Simulation summary

Q: What does LAK give for Sr8RuIr3 (Pm-3m)?
A: The conventional cell volume (Z = 1) is 397.9 Å³.

Task: estimate the r2SCAN+D3(BJ) result for C8H24Cl2AgN4O8 (P-1, triclinic).
Answer: unit cell volume (Z = 1) 418.1 Å³

Q: What does r2SCAN give for YThS2 (P4/mmm)?
A: The unit cell volume (4 atoms) is 89.68 Å³.

Task: estimate the PBEsol result for H1 O2 V1 (Cmcm, orthorhombic).
Answer: conventional cell volume 134.6 Å³ and number of atoms in the cell 16

Q: What does PET-OMat-S (machine-learned potential) give for S2 Se1 Te3 Zn6 (P31m, trigonal)?
A: The conventional cell volume is 304.6 Å³ and the number of formula units Z is 1.

Task: estimate the HSE06 result for Ta3CuAu2Zn6 (Cmmm).
Answer: volume of the conventional unit cell 372.5 Å³ and number of formula units Z 2

Q: What does SevenNet-l3i5 (machine-learned potential) give for IrAl8 (I4/mmm)?
A: The cell volume is 282.7 Å³ and the number of formula units Z is 2.

Q: What does r2SCAN give for TiTa (P4/nmm)?
A: The volume of the unit cell is 71.28 Å³ and the number of formula units Z is 2.

Q: What does HSEsol give for Ba2 Hg1 Se2 (P4/nmm, tetragonal)?
A: The unit cell volume (Z = 2) is 332.4 Å³ and the volume per atom is 33.24 Å³.

Task: estimate the r2SCAN result for Ba3 Bi1 O4 Sn1 (P4/nmm, tetragonal).
Answer: cell volume (Z = 8) 1560 Å³

Task: estimate the PBE result for Pb2 Rb2 S3 (I2_13, cubic).
Answer: volume of the unit cell 1093 Å³ and number of atoms in the cell 28

Task: estimate the r2SCAN+rVV10 result for S5 Y3 (P2, monoclinic).
Answer: unit-cell volume 1379 Å³, number of formula units Z 8 and volume per atom 21.54 Å³

Task: estimate the PET-OMat-S (machine-learned potential) result for Co1 Cu2 (I4/mmm, tetragonal).
Answer: volume of the conventional unit cell (Z = 2) 69.11 Å³

Task: estimate the PBE result for As2 Ga1 In1 (P3m1, trigonal).
Answer: cell volume 106.8 Å³ and number of formula units Z 1

Q: What does r2SCAN give for Na2AgCuF6 (P21/c)?
A: The unit cell volume is 251.6 Å³ and the number of formula units Z is 2.

Task: estimate the PET-OMAD-S (machine-learned potential) result for tetragonal AIS.
Answer: unit cell volume (Z = 4) 382.3 Å³